r2SCAN meta-GGA run on monoclinic Sr2Ni2Sn2N (space group C2/m) finished: bulk modulus B_0 = 49 GPa
a learned potential run on a-Si0.67Ta0.26Sc0.07O2.095 finished: dens. = 3.521 g cm⁻³, number density of atoms = 64.045 atoms/nm³, mean cation co-ordination number = 4.381
r2SCAN meta-GGA run on imiterite (Ag2HgS2) (space group P21/c) finished: net spin moment = 0.00 μ_B/atom
r2SCAN meta-GGA run on RhSb (space group Pnma) finished: real relative permittivity (n² − k²) at 633 nm = 6.5, imaginary part of the dielectric function at 633 nm = 22
r2SCAN meta-GGA run on rhombohedral Ba4ScIr3O12 (space group R-3m) finished: stiffness coefficient c11 = 185 GPa, stiffness coefficient c12 = 104 GPa, stiffness coefficient c13 = 82.1 GPa, stiffness coefficient c33 = 244 GPa
HSE06 hybrid DFT run on triclinic BaAg2ZnF8 (space group P-1) finished: optical permittivity ε_opt = 2.71, refractive index (RI) = 1.65, birefringence magnitude = 0.231, electronic zero-frequency reflectivity R(0) = 0.060, optical polarizability = 15.8 Å³ per formula unit
r2SCAN meta-GGA run on hexagonal Fe6BP2 (space group P-62m) finished: logarithmic derivative of the magnetic moment with respect to volume = 1.09, bulk modulus of elasticity = 199 GPa
r2SCAN+U run on monoclinic CuMnP2O7 (space group C2) (remark: elastically unstable) finished: stiffness coefficient c11 = 169 GPa, stiffness coefficient c12 = 67.3 GPa, stiffness coefficient c13 = 83.5 GPa, stiffness coefficient c22 = 228 GPa, stiffness coefficient c23 = 125 GPa, stiffness coefficient c33 = 195 GPa
Ziman's formula (on r2SCAN's electron-phonon coupling, with PBEsol's spin-orbit correction) run on Th2CN (space group R-3m), spin-orbit: if heavy finished: phonon-limited TCR at room temperature (r2SCAN, including any SOC correction) = 0.408 % per K
r2SCAN meta-GGA run on Hf4CuSi3 (space group Pmm2) finished: cell volume per atom = 17.0 A^3/atom
r2SCAN meta-GGA run on triclinic Rb2KHgF6 (space group P-1) finished: average atomic basin volume of rubidium from Bader analysis = 27.3 Å³, average atomic basin volume of potassium from Bader analysis = 18.6 Å³, average atomic basin volume of mercury from Bader analysis = 15.8 Å³, average atomic basin volume of fluorine from Bader analysis = 17.2 Å³
r2SCAN meta-GGA run on Cu3Sb0.5Fe0.5S4 (space group I-42m), random alloy finished: E_form = -0.36 eV atom⁻¹
HSE06 hybrid DFT run on monoclinic C20H12Cl2HgN2 (space group P2/c) finished: calculated E_gap = 2.82 eV
AM05 run on tetragonal Mo2NbGe2 (space group P4/mbm) (remark: doubtful: it includes the strain energy of another functional's geometry) finished: E_form = -0.15 eV atom⁻¹
r2SCAN meta-GGA run on cubic Na4Ga3Si3O12Cl (space group P-43n) finished: powder d_eff = 0.65 pm/V, maximum SHG coefficient d for parallel pump and harmonic polarizations = 0.88 pm/V, refractive index (RI) = 1.53, Miller coefficient = 0.268 pm/V
r2SCAN+U run on monoclinic CuZn2SeO6 (space group C2/c) finished: cell volume per atom = 10.6 A^3/atom
vdW-DF-cx run on GeS2 (space group I-42d), +2.4% uniaxial strain along [110], other dimensions held finished: calculated E_gap = 2.64 eV [experiment: unstrained GeS2 (amorphous, glass): optical gap 3.2 eV (approximate)]
r2SCAN+rVV10 run on Mg25Sn2As14 (space group P1) finished: crystallographic density D_x = 3.22 g cm⁻³, formation energy with respect to competing phases = 27 meV/atom, cohesive energy (E_coh) = 3.00 eV atom⁻¹
r2SCAN+rVV10 shifted to the HSE06 gap run on tetragonal In2GeTe (space group I-42d) finished: n_⊥c (λ = 589 nm) = 4.60, refractive index for 589 nm light polarised parallel to the c-axis = 4.76
r2SCAN meta-GGA run on monoclinic Y4TiO4Se4 (space group C2/m) finished: principal EFG component V_zz at the Ti site = -11.9 ×10²¹ V/m², η_Q(Ti) = 0.11, size of the Ti NMR quadrupolar coupling C_Q = 71.0 MHz, highest-frequency Ti NQR line = 15.2 MHz
HSE06 hybrid DFT run on trigonal Nb2Au4Cd3 (space group P-3m1) finished: cell volume per atom = 18.5 A^3/atom
r2SCAN+U shifted to the HSE06 gap run on rhombohedral TlBi2CrO6 (space group R3) finished: calculated absorption onset relative to the band gap = 0.33 eV, photon energy hν at the 10 per micron onset of direct absorption = 3.47 eV, coefficient of direct absorption for 589 nm light = 0.00 per μm, ideal solar cell efficiency for a 0.5 μm thick absorber with direct absorption only = 10.5 %
r2SCAN meta-GGA run on tetragonal Mg2FeIr5B2 (space group P4/mbm) finished: DOS at the Fermi level (SOC included) = 0.27 per eV per atom, atomization energy per atom with SOC = 5.71 eV atom⁻¹
r2SCAN meta-GGA run on orthorhombic Sc4Co3Ir (space group Pmmm) finished: modulus of rigidity = 72.0 GPa, modulus of elasticity = 179 GPa, Poisson coefficient = 0.24, crystallographic density D_x = 7.20 g cm⁻³, bulk modulus of elasticity = 116 GPa, universal elastic anisotropy index = 0.03